DFT results

We ran HSE06 on BaSnAs₂ (I4̄2d, no. 122) and found that its calculated least direct gap is 0.91 eV, its calculated band gap with spin-orbit coupling is 0.87 eV and its calculated least direct gap with spin-orbit coupling is 0.90 eV.
When CsMn₂F₆ (Imma, no. 74) is calculated with r²SCAN+U, the calculated band gap is 0.2 eV.
We ran r2SCAN on CaCu6In6 (Immm) and found that its interband ε2 (0.5 eV) is 83, its interband ε2 (0.75 eV) is 62, its interband ε2 (1 eV) is 49, its interband ε2 (1.25 eV) is 33, its interband ε2 (1.5 eV) is 31 and its interband ε2 (2 eV) is 27.
When CuSnAsS₄ (Imma, no. 74) is calculated with r²SCAN + SOC (remark: The undoped crystal's own electrons and holes change the coefficient by 10 μV/K or more up to 10¹⁸ per cm³ at 300 K, up to 10¹⁹ at 600 K and up to 10²⁰ at 900 K, and the second set's often at heavier doping and lower temperature too. Those values, of which some even have their sign reversed, hang on the gap, and on giving electrons and holes the same relaxation time. r2SCAN usually makes a gap too narrow. HSE06 gives these bands a gap of 0.66 eV), the undoped conductivity over relaxation time (300 K) is 0.0098 ×10¹⁸ per Ω m s, the undoped conductivity over relaxation time (600 K) is 0.48 ×10¹⁸ per Ω m s and the undoped conductivity over relaxation time (900 K) is 2.3 ×10¹⁸ per Ω m s.
We ran M06-SX on CaHfF₆ (Fm3̄m, no. 225) and found that its volume is 19 Å³ per atom.
We ran r²SCAN + SOC on holes in Cu2ZnSnS4 (I-4) (remark: The undoped crystal's own electrons and holes change the coefficient by 10 μV/K or more up to 10¹⁸ per cm³ at 600 K and up to 10¹⁹ at 900 K, and the second set's often at heavier doping and lower temperature too. Those values, of which some even have their sign reversed, hang on the gap, and on giving electrons and holes the same relaxation time. r2SCAN usually makes a gap too narrow. HSE06 gives these bands a gap of 1.32 eV) and found that its Seebeck coefficient at 900 K (doping 1e+18 per cm³) is -124 μV/K, its Seebeck coefficient at 900 K (doping 1e+19 per cm³) is 298 μV/K, its Seebeck coefficient at 900 K (doping 1e+20 per cm³) is 356 μV/K and its Seebeck coefficient at 900 K (doping 1e+21 per cm³) is 176 μV/K.
When the Sr 3d core level of Sr2Nb2O7 (Cmcm) (reference: strontium, in space group 225) is calculated with r2SCAN, the binding energy from the valence band top is 131.38 eV, the binding energy shift is -2.82 eV, the initial state part of the shift is -4.53 eV and the screening part of the shift is 1.71 eV.
We ran r²SCAN+rVV10 on a randomly substituted solid solution of Pt(Se₁₋ₓSₓ)₂ (x = 0.257) (P3̄m1, no. 164) and found that its volume is 21 Å³ per atom.
When Li₂PuAsN (I4/mcm, no. 140) is calculated with r²SCAN shifted to the HSE06 gap, the refractive index at long wavelengths is 3.63, the electronic permittivity is 13.1, the refractive index at 589 nm is 3.15, the birefringence at long wavelengths is 0.511, the birefringence at 589 nm is 0.604 and the onset of direct absorption at 1 per μm is 0.77 eV.
We ran r²SCAN+rVV10 with HSE06 band edges on a Bi vacancy in Ca₆Bi₂AsP (P2₁/c, no. 14) and found that its unpaired electrons (charge +3) is 0.00, its unpaired electrons (charge +2) is 1, its unpaired electrons (charge +1) is 0.00 and its unpaired electrons (charge 0) is 1.
When the In₃Au/amorphous ZrO₂ interface is calculated with r²SCAN with HSE06 band edges (remark: a learned potential made the glass; doubtful), the hole barrier is 3.925 eV.
We ran r2SCAN on LaScSe₂ (R3m, no. 160) and found that its permittivity at 633 nm (ε1) is -1.3 and its permittivity at 633 nm (ε2) is 3.6.
When MnSb2O6Te (C2/c) is calculated with r²SCAN+U, the energy above hull is 194 meV/atom, the density is 5.80 g/cm³ and the formation energy with spin-orbit coupling is -1.405 eV/atom.
We ran PET-OMAD-S (machine-learned potential) on TaIr (P4/mmm, no. 123) (under uniaxial strain of +1% in the [100] direction) and found that its lowest optical phonon at the zone centre (negative if imaginary) is 128.2 cm⁻¹.
We ran r²SCAN+rVV10 on ytterbium dibromide (Pbca, no. 61) and found that its vibrational free energy (50 K) is 16 meV/atom, its vibrational free energy (100 K) is 8 meV/atom, its vibrational free energy (200 K) is -23 meV/atom, its vibrational free energy (298 K) is -66 meV/atom, its vibrational free energy (600 K) is -243 meV/atom and its vibrational free energy (1000 K) is -537 meV/atom.
We ran r²SCAN with HSE06 band edges on the Mo₂C/AlSb (001) interface (remark: this method failed a lab check: a barrier's change between two contacts on one III–V crystal; this method failed a lab check: a barrier's change between two nitrides or other such compounds on Si or Ge) and found that its electron barrier is 0.86 eV and its hole barrier is 0.71 eV.
We ran r2SCAN on LiPd5Tl2 (I4/mmm) and found that its states at Fermi level with spin-orbit coupling is 0.42 per eV per atom.
We ran r²SCAN+rVV10 on the (0001) surface of ilmenite-type TiSnO3 (R-3) and found that its surface energy is 0.1 J/m².
When MgTiRhGa (F4̄3m, no. 216) is calculated with HSE06, the calculated band gap is 1.1 eV.
We ran r2SCAN on BaAg₆Si₂ (P4/mmm, no. 123) and found that its bulk modulus is 81 GPa.
When TaMnCoAl (F-43m) (+2.4% biaxial strain in the (110) plane) is calculated with HSE03, the calculated smallest direct gap is 0.950 eV.
We ran RPBE on ThCr2Si2-type BaPd₂As₂ and found that its lattice constant a is 4.576 Å and its lattice constant c is 10.712 Å. In experiments on BaPd2As2 (I4/mmm), a = 4.486, c = 10.315 Å (high-temperature form, ThCr2Si2 type).
When AgAsO₂ (C2, no. 5) is calculated with r2SCAN (remark: signs depend on the cell's orientation), the Pockels coefficient (r32) is -0.25 pm/V and the Pockels coefficient (r41) is 0.12 pm/V.
We ran r²SCAN+rVV10 shifted to the HSE06 gap on C14H18Cu2N2O14 (P-1) and found that its onset of direct absorption at 1 per μm is 3.73 eV, its calculated onset above band gap is 0.01 eV, its onset of direct absorption at 10 per μm is 4.25 eV, its direct absorption at 589 nm is 0.00 per μm and its efficiency of an ideal solar cell 0.5 μm thick by direct absorption is 0.2 %.